Calculated properties

* IrNiSe₄ in C2/m: r2SCAN+D3(BJ) cell volume V 227.8 Å³, number of atoms in the cell 12
* Li₅AuI₆ in P3m1: r2SCAN+rVV10 unit cell volume 378.5 Å³, number of formula units Z 1, volume per atom 31.54 Å³
* Fe₂₃RuTeS₄₇ in Pm: r2SCAN meta-GGA unit cell volume (Z = 1) 990.7 Å³, volume per atom 13.76 Å³
* Na₂AgBr₃ in P3̄m1: optB86b-vdW conventional cell volume (Z = 2) 304.4 Å³
* Ta₄FeGe in P4/mcc: r2SCAN meta-GGA unit cell volume 196.0 Å³, number of formula units Z 2
* Ti₄Nb₂CN₅ in C2/m: PET-OMAD-S (machine-learned potential) unit cell volume 235.8 Å³, number of formula units Z 2
* CoMn₂O₄ in Fd3̄m: PET-OMat-S (machine-learned potential) (remark: not the ground state) unit-cell volume (56 atoms) 629.5 Å³
* CaPtSi₃ in Cmmm: r2SCAN meta-GGA unit cell volume 369.2 Å³, number of atoms in the cell 20, volume per atom 18.46 Å³
* Ta₈Pb in I4/mmm: HSE06 hybrid DFT conventional cell volume 337.1 Å³, number of formula units Z 2
* La₂RhCd₄Ge₂ in I4/mmm: MACE-MPA-0 (machine-learned potential) unit cell volume (18 atoms) 443.4 Å³
* zinc-blende GaAs: CHGNet 0.3.0 (machine-learned potential) unit cell volume (8 atoms) 189.5 Å³
* CdI2-type GeI2 in P-3m1: LAK cell volume 116.8 Å³, number of atoms in the cell 3, volume per atom 38.94 Å³
* glaserite-type K₃YV₂O₈: r2SCAN meta-GGA unit cell volume 228.3 Å³, number of formula units Z 1
* Na₂CdSn in P6₃/mmc: rev-vdW-DF2 volume of the conventional unit cell 219.7 Å³, number of atoms in the cell 8
* BiVO4 in P4/nbm: r2SCAN meta-GGA volume of the unit cell (12 atoms) 151.2 Å³, volume per atom 12.60 Å³
* Be₃ZnSe₄ in P4̄3m: r2SCAN meta-GGA volume of the unit cell (8 atoms) 148.6 Å³, volume per atom 18.57 Å³
* Ga2O3 in Cc: GGA-PBEsol cell volume V 414.4 Å³, number of atoms in the cell 40
* SrLaCu₂In₁₂ in I4/mmm: PET-OMAD-S (machine-learned potential) unit cell volume 798.3 Å³, number of atoms in the cell 32
* Ta4NbSe4 in I4/m: r2SCAN meta-GGA volume of the conventional unit cell (18 atoms) 334.4 Å³, volume per atom 18.58 Å³
* Sc₂Ti₄C₃ in C2/m: r2SCAN meta-GGA cell volume V 261.4 Å³, number of formula units Z 2, volume per atom 14.52 Å³
* HgZn3Te4 in Pmn21: r2SCAN+rVV10 cell volume V 473.4 Å³, number of formula units Z 2
* TiSn₃S₈ in P3m1: SevenNet-l3i5+D3(BJ) (machine-learned potential) unit cell volume 260.7 Å³, number of formula units Z 1
* C₁₂H₁₅Cl₃NO₅P in P2₁: r2SCAN+rVV10 cell volume V (Z = 2) 736.3 Å³, volume per atom 9.950 Å³
* CdMg₇ in P6̄m2: RPBE volume of the unit cell 183.7 Å³, number of atoms in the cell 8
* wurtzite ZnSe in P63mc: MACE-MPA-0 (machine-learned potential) volume of the conventional unit cell (4 atoms) 95.23 Å³
* TiRh₄Al in P4/mmm: r2SCAN meta-GGA cell volume V 165.1 Å³, number of atoms in the cell 12
* HgSnSeTe in Amm2: DFT-LDA unit-cell volume (Z = 2) 214.4 Å³
* Ca₂O(SO₄) in P2₁/c: r2SCANh volume of the unit cell 417.3 Å³, number of formula units Z 4
* Sr₄CaAu₂O₈ in I4/mmm: r2SCAN meta-GGA unit cell volume 438.9 Å³, number of formula units Z 2
* As₂O₂Se in P1: r2SCAN+rVV10 cell volume V (Z = 6) 602.1 Å³, volume per atom 20.07 Å³
* ScZrMoTc₃ in R3m: r2SCAN meta-GGA unit cell volume (hexagonal axes) 309.6 Å³, number of formula units Z 3
* Sc₄Pd₂AuGa in R3̄m: PET-OMat-S (machine-learned potential) volume of the conventional unit cell (hexagonal axes) 453.5 Å³, number of formula units Z 3